We ran PBEsol+DMFT on AsCoPt (No. 129) (in the CoNiAs lattice) and found that its Sommerfeld parameter γ is 2.562 mJ/(mol K²).
When C2CaFe2 (No. 139) (under 4 GPa pressure) is calculated with PBEsol+DMFT, the Sommerfeld parameter γ is 6.335 mJ/(mol K²).
We ran r2SCAN+rVV10 on Cu3I4 (No. 215) and found that its energy above the convex hull is 0.0 meV atom⁻¹, its cohesion energy is 2.82 eV/atom, its total density of states (TDOS) at E_F is 0.64 per eV per atom, its bare Sommerfeld coefficient is 10.50 mJ/(mol K²), its density ρ is 5.69 g/cm³ and its spin-orbit-corrected formation energy per atom is -0.210 eV/atom.
We ran DFT-r2SCAN on CoMg2Sc6 (No. 38) and found that its energy above the convex hull is 88 meV atom⁻¹, its cohesion energy is 3.61 eV/atom, its total density of states (TDOS) at E_F is 0.86 per eV per atom, its bare Sommerfeld coefficient is 18.18 mJ/(mol K²) and its density ρ is 3.04 g/cm³.
When Ga16Lu6Os6Si (No. 225) is calculated with r2SCAN, harmonic, at constant volume, the constant-volume heat capacity at 298 K (r2SCAN, harmonic approximation) is 687 J/(mol K).
When BaRh2Sn (No. 166) is calculated with PBEsol+DMFT, the Sommerfeld parameter γ is 8.140 mJ/(mol K²).
When AuC2SiV4 (No. 187) is calculated with DFT-r2SCAN, the energy above the convex hull is 83 meV atom⁻¹, the cohesion energy is 5.75 eV/atom, the total density of states (TDOS) at E_F is 0.60 per eV per atom, the bare Sommerfeld coefficient is 11.28 mJ/(mol K²), the density ρ is 7.95 g/cm³ and the spin-orbit-corrected formation energy per atom is -0.509 eV/atom.
We ran DFT-r2SCAN on Ho2Al3Si2 (C2/m) and found that its energy above the convex hull is 0.0 meV atom⁻¹, its total density of states (TDOS) at E_F is 0.27 per eV per atom, its bare Sommerfeld coefficient is 4.41 mJ/(mol K²) and its density ρ is 5.93 g/cm³.
When amorphous Ge31Si27B23P19 oxide is calculated with r2SCAN+rVV10 (remark: a learned potential made the glass; the cells have voids), the vibrational entropy at 300 K is 1.86 k_B per atom and the vibrational zero-point energy is 102 meV atom⁻¹.
We ran DFT-r2SCAN on Mg4HfPd15 (P4/mmm) and found that its energy above the convex hull is 9 meV atom⁻¹, its cohesion energy is 4.29 eV/atom, its total density of states (TDOS) at E_F is 0.79 per eV per atom, its bare Sommerfeld coefficient is 37.2 mJ/(mol K²), its density ρ is 10.13 g/cm³ and its spin-orbit-corrected formation energy per atom is -0.550 eV/atom.
We ran PBEsol+DMFT on TiVGe (P4/nmm) and found that its Sommerfeld parameter γ is 5.412 mJ/(mol K²).
When CuHf (No. 129) is calculated with DFT-r2SCAN, the energy above the convex hull is 24 meV atom⁻¹, the cohesion energy is 5.28 eV/atom, the total density of states (TDOS) at E_F is 0.54 per eV per atom, the bare Sommerfeld coefficient is 2.56 mJ/(mol K²), the density ρ is 12.05 g/cm³ and the spin-orbit-corrected formation energy per atom is -0.156 eV/atom.
We ran PBEsol+DMFT on Al3CuTi (No. 156) and found that its Sommerfeld parameter γ is 8.190 mJ/(mol K²).
We ran PBEsol+DMFT on BiFeLa3 (No. 160) and found that its Sommerfeld parameter γ is 12.020 mJ/(mol K²).
We ran DFT-r2SCAN on Ag2GaSnSr (No. 44) and found that its energy above the convex hull is 38 meV atom⁻¹, its cohesion energy is 3.08 eV/atom, its total density of states (TDOS) at E_F is 0.49 per eV per atom, its bare Sommerfeld coefficient is 5.80 mJ/(mol K²), its density ρ is 6.94 g/cm³ and its spin-orbit-corrected formation energy per atom is -0.351 eV/atom.
We ran DFT-r2SCAN on ThCu6 (Pnma) and found that its energy above the convex hull is 0.0 meV atom⁻¹, its cohesion energy is 4.32 eV/atom, its total density of states (TDOS) at E_F is 0.44 per eV per atom, its bare Sommerfeld coefficient is 7.21 mJ/(mol K²), its density ρ is 9.99 g/cm³ and its spin-orbit-corrected formation energy per atom is -0.142 eV/atom.